Simulation summary

According to PBEsol, CsNaCrCl6 (space group P312) has a mean density of states in a window of roughly ±0.2 eV centred on EF of 0.826 states/eV per atom, a spin polarization near the Fermi level of 99.96 %, an elastic tensor component C11 of 15.90 GPa, an elastic tensor component C12 of 13.75 GPa, an elastic tensor component C13 of 9.03 GPa and an elastic tensor component C33 of 15.21 GPa.

According to r²SCAN+rVV10, FeP2(001) (Pnnm) on a SiO2(10-10) (P3_221) substrate, fit 2 has a closest atomic contact across the interface of 1.72 Å.

At the r2SCAN level, YLF (YLF) shows a minimum lithium–fluorine bond distance d_min of 1.89 Å and a minimum yttrium–fluorine bond distance d_min of 2.25 Å.

At the r²SCAN+rVV10 level, Ni4Co3V9B18N18Cl32 (space group P3m1) shows a computed band gap Eg of 0.14 eV.

According to r²SCAN+rVV10 with HSE06 band edges, Ba on Ca's site in BaCa5Te6 (space group C2/m) (site 4g at 0 0.33 0, in the growth that favours it most) has a charge-state 0 formation energy (EF at the VB maximum) of 0.31 eV.

At the r2SCAN level, Ca2Ru2O7 (space group Fd-3m) shows a largest atom-resolved magnetic moment of 1.37 μB, a magnetization of 0.00 T and an energy advantage of parallel spin alignment over the best alternative arrangement of -134 meV per magnetic atom.

According to r2SCAN, Ti2Fe3P2 (space group R3m) (remark: without LO-TO splitting) has a maximum zone-center phonon frequency (no LO-TO splitting) of 380 1/cm.

According to r2SCAN, PbMgO3 (space group R3c) has a shear modulus of 73 GPa and a modulus of elasticity of 186 GPa.